{"compound": "LaAlS₃", "space_group": "Pm3̄m", "method": "HSE06 hybrid DFT", "computed smallest direct gap [eV]": 1.223}